Calculated properties

## BaIrAgIn2 (space group I4mm)
PBE results
conventional cell volume (Z = 2): 262.0 Å³

## β-lead(IV) oxide
HSE06 results
conventional cell volume (6 atoms): 83.09 Å³

## hexagonal pentatantalum trisilicide (space group #193)
PET-OMat-S (machine-learned potential) results
conventional cell volume (16 atoms): 258.1 Å³

## monoclinic Ba6O5F (space group #12)
PBEsol results
conventional cell volume (24 atoms): 493.5 Å³
volume per atom: 20.56 Å³

## cubic Zr2SiN4 (space group #227)
r²SCAN results
conventional cell volume: 661.4 Å³
number of atoms in the cell: 56
volume per atom: 11.81 Å³

## tetragonal Tl3Cu2Br7 (space group #139)
r2SCAN+rVV10 results
conventional cell volume: 666.2 Å³
number of formula units Z: 2

## orthorhombic LaFeGa4 (space group #63)
r²SCAN results
conventional cell volume: 451.2 Å³
number of atoms in the cell: 24

## tetragonal Sr2AsH (space group #123)
PBEsol results
conventional cell volume (Z = 1): 102.2 Å³